{"compound": "trigonal Na2Li2TeSe3", "space_group": "P3m1", "method": "GGA-PBEsol", "cell volume V [Å³]": 186.0, "number of formula units Z": 1}
{"compound": "rock salt HfN", "method": "PW91", "unit-cell volume (Z = 4) [Å³]": 93.43, "volume per atom [Å³]": 11.68}
{"compound": "orthorhombic Zr2Fe2Al", "space_group": "Immm", "method": "r2SCAN meta-GGA", "unit cell volume [Å³]": 161.1, "number of atoms in the cell": 10}
{"compound": "HgZn3S2Se2", "space_group": "Pm", "method": "DFT-LDA", "volume of the unit cell (8 atoms) [Å³]": 173.1}
{"compound": "hexagonal WSiC2", "space_group": "P6_3mc", "method": "SevenNet-l3i5 (machine-learned potential)", "volume of the unit cell [Å³]": 91.62, "number of atoms in the cell": 8}
{"compound": "monoclinic C18H10Br2O2S2", "space_group": "P2_1/c", "method": "rVV10", "cell volume (Z = 2) [Å³]": 781.7, "volume per atom [Å³]": 11.50}
{"compound": "trigonal GeSi3C3Sn", "space_group": "P3m1", "method": "PET-OMat-S (machine-learned potential)", "conventional cell volume (Z = 1) [Å³]": 113.9}
{"compound": "orthorhombic Ag2S", "space_group": "Cmcm", "method": "r²SCAN+rVV10", "unit cell volume (Z = 4) [Å³]": 232.3}